First-principles data

When monoclinic Cu5 Sn1 (space group No. 10) is calculated with hybrid DFT (HSE06), the DOS within ~0.4 eV of EF is 0.217 states/eV per atom.
We ran DFT (r2SCAN) on monoclinic Ag2 S5 Sr2 Zr1 (space group No. 12) and found that its calculated smallest valence-to-conduction band separation at the same k-point is 0.90 eV.